Computed values

Experiment gives SrZnF4 (I41/a) a refractive index of 1.455 (at 589 nm). HSE06+BSE predicts that scheelite-type SrZnF4 has a binding energy of the lowest direct exciton of 1.950 eV, an energy of the lowest bright exciton of 5.634 eV and a refractive index at 589 nm with excitons of 1.490. HSE06+BSE predicts that Ba2SCl2 [P-3m1] has a binding energy of the lowest direct exciton of 0.853 eV, an energy of the lowest bright exciton of 3.855 eV and a refractive index at 589 nm with excitons of 2.047. HSE06+BSE gives wolframite InTaO4 [P2/c] a binding energy of the lowest direct exciton of 0.551 eV and a refractive index at 589 nm with excitons of 2.258. HSE06+BSE gives TlHSnF6 [P1] a binding energy of the lowest direct exciton of 1.686 eV, an energy of the lowest bright exciton of 3.828 eV and a refractive index at 589 nm with excitons of 1.697. HSE06+BSE predicts that C3H5N9 [P-1] (under 4.5 GPa pressure) has a binding energy of the lowest direct exciton of 0.822 eV and a refractive index at 589 nm with excitons of 1.898. HSE06+BSE gives cadmium sulfate [C2/c] a binding energy of the lowest direct exciton of 1.035 eV, a reflectance at 589 nm of 7.256 % and a refractive index at 589 nm of 1.737. HSE06+BSE predicts that RbYSe2 [R-3m] has a binding energy of the lowest direct exciton of 0.475 eV, an energy of the lowest bright exciton of 3.125 eV and a refractive index at 589 nm with excitons of 2.587. HSE06+BSE gives xenon difluoride [I4/mmm] (under 6 GPa pressure) a binding energy of the lowest direct exciton of 1.930 eV.